Calculated properties

LC-ωPBE run on Cd4OS3 (Pmn2_1), uniaxial [100] strain of +1.5% finished: calculated direct band gap = 6.745 eV
DFT-HSE06 run on Al3AsP2 (P3m1), (0001) biaxial strain, ε = +2.25% finished: calculated direct band gap = 2.944 eV
vdW-DF-cx run on AlCNSi (P3m1), (0001) biaxial strain, ε = +1.2% finished: calculated direct band gap = 4.029 eV
GW (G0W0@r2SCAN) run on CaCl6Zr (Fm-3m) finished: calculated direct band gap = 6.214 eV